compound & symmetry & functional & enthalpy of formation [eV per atom] \\
\hline
Al₄InCd₃Sc₄Ag₄ & Immm & PET-MAD-S 1.6 (machine-learned potential) & -0.25 \\
Mg3VCo4 & R-3m & PBEsol & 0.08 \\
iron(III) niobate (FeNbO₄) & P2₁2₁2 & r²SCAN+U & -2.44 \\
VNb₂Si₂ & P4/mbm & SCAN & -0.62 \\
AuIn₂ScO₆ & P-1 & PBEsol & -1.72 \\
BiCa₂ & I4/mmm & r2SCAN & -0.94 \\
VMgO₃ & P-1 & r²SCAN+U & -2.73 \\
ScCuCs₂Cl₆ & Fm-3m & r²SCAN+rVV10 & -2.13 \\